Simulation summary

A-site-ordered perovskite BiCu3Cr4O12 was studied in r²SCAN+U, where its average electron effective mass equals 3.90 mₑ.
The Ti_Ga–V_Ga complex in monoclinic gallium oxide was studied in DFT-r2SCAN, where its metastable (0/-) thermodynamic transition level above the valence band edge equals 0.99 eV and its metastable (-/2-) thermodynamic transition level above the valence band edge equals 0.75 eV.
Sr3TcO6 (P2_1/c, no. 14) was studied in DFT-r2SCAN (remark: the magnetic order is undecided), where its net magnetization equals 0.1 μB/atom.
Within DFT-r2SCAN, Y2CoRuSi2 (P-4m2) is found to have an Y-site V_zz of -0.93 ×10²¹ V/m², an EFG asymmetry parameter η at the Y site of 0.23, a Co-site V_zz of -2.61 ×10²¹ V/m², an EFG asymmetry parameter η at the Co site of 0.00, a magnitude of C_Q(Co) of 26.5 MHz and a highest pure quadrupole resonance frequency of cobalt of 5.67 MHz.
Within DFT-r2SCAN, Sr2RhPd4Sb3 (P-4m2, no. 115) is found to have an interband imaginary permittivity ε″ at 0.5 eV of 64, an interband imaginary permittivity ε″ at 0.75 eV of 30, an interband imaginary permittivity ε″ at 1 eV of 22, an interband imaginary permittivity ε″ at 1.25 eV of 21, an interband imaginary permittivity ε″ at 1.5 eV of 18 and an interband imaginary permittivity ε″ at 2 eV of 11.
Within r²SCAN+rVV10 with HSE06 band edges, Mg3P2(100) deposited on OsAs2(101) is found to have a valence-band edge of Mg3P2 above that of OsAs2 of -0.84 eV and a conduction-band edge of Mg3P2 above that of OsAs2 of 0.14 eV.
In experiments on TiCr2 (P63/mmc), a = 4.921, c = 7.984 Å (MgZn2 type). C14 Laves phase TiCr2 was studied in DFT (LDA), where its unit-cell edge length a equals 4.782 angstrom and its lattice constant c equals 7.641 angstrom.
Au3Sb2 (C2/c, no. 15) was studied in DFT-r2SCAN, where its energy width ΔE of the hyperbolic window equals 0.00 eV and its mean imaginary part of the interband dielectric function from 800 to 2500 nm equals 44.
Within DFT-r2SCAN, Rb2HPO4·2H2O (P2_1/c, no. 14) is found to have an electron Fröhlich coupling constant of 4.49, an e⁻ polaron binding energy of 186 meV, an electron effective mass including polaronic renormalisation of 1.5 mₑ and an average energy of the polar longitudinal-optic modes of 39 meV.
Within DFT-HSE06, the MgRuIn2(110) surface (Cmcm, no. 63) (thickness t = 9.7 Å) is found to have a calculated band gap E_g of 0.0 eV.
Within DFT-r2SCAN, CaMgSn (P4/nmm, no. 129) is found to have a Sn 5s orbital occupancy per atom of 1.7, an occupied Sn 5s band centre relative to the VBM of -7.50 eV, a Sn 5p orbital occupancy per atom of 4.5 and an occupied Sn 5p band centre relative to the VBM of -2.12 eV.
GdCuO3 (R-3c, no. 167) was studied in r²SCAN and HSE06, where its ε(0) equals 36.
Ga substituting for Hg in HgB4O7 (Pmn21) (1 in 4) was studied in TM, where its total spin magnetic moment of the cell equals 0.998 μB and its largest atomic spin magnetic moment equals 0.462 μB.
Within r²SCAN+U, NiGa(BO3)2 (P-1, no. 2) (calculated at 300 K) is found to have a median free path ℓ of the phonons that carry heat of 35 nm, a κ-weighted median phonon speed of 4.3 km s⁻¹ and a median lifetime of heat-carrying phonons of 7.2 ps.
Within r²SCAN+rVV10, yttrium oxynitrate (YO(NO3)) (Pcca, no. 54) (calculated at 300 K) is found to have a volumetric specific heat at constant volume of 2.40 MJ/(m³ K).
Within DFT-r2SCAN, Mg2PdIn5 (Cmcm, no. 63) is found to have a Pd 4d PDOS at E_F (states/eV/Pd atom) of 0.13, an In 5s PDOS at E_F (states/eV/In atom) of 0.11 and an In 5p PDOS at E_F (states/eV/In atom) of 0.32.
Cu2SiSe3 (P21/c) (+0.75% biaxial strain in the (001) plane) was studied in DFT-PBEsol, where its maximum first-shell Si–neighbour separation r_max equals 2.345 angstrom and its strain perpendicular to the (001) plane equals -0.795 %.
Within DFT-r2SCAN, KFeHfS3 (P2_1/m, no. 11) is found to have an occupied S 3p band centre relative to the VBM of -3.86 eV.
Within r²SCAN+rVV10, Ba4Se3Br (I4/mmm, no. 139) is found to have a real part of the relative permittivity at 633 nm of 2.5 and an Im(ε) at 633 nm of 0.13.
VFeSb (F-43m, no. 216) (pressure: 2.5 GPa) was studied in WC, where its calculated band gap E_g equals 0.3 eV.
In3Au4Zn (P4/mmm) was studied in PET-MAD-S 1.6 (machine-learned potential), where its ΔE_f equals -0.1 eV per atom.
IrPS (P2_13, no. 198) was studied in DFT-HSE06, where its calculated band gap E_g equals 2.7 eV.
Within MS0, Ca2AuO2Cl (R-3m, no. 166) (biaxially strained by +2% in the (0001) plane, cell otherwise fixed) is found to have an average electron effective mass of 0.56 mₑ.
NaCl-type cadmium telluride (under biaxial strain of -0.75% in the (110) plane) was studied in MS-B86bl, where its density of electronic states g(E) within roughly 0.2 eV on either side of the Fermi level equals 0.456 states/eV per atom, its mean magnitude of the group velocity on the Fermi surface equals 5.624 10⁵ m/s, its elastic strain energy equals 0.909 meV per atom and its avg. in-plane stress (+ = tension) equals -0.585 GPa.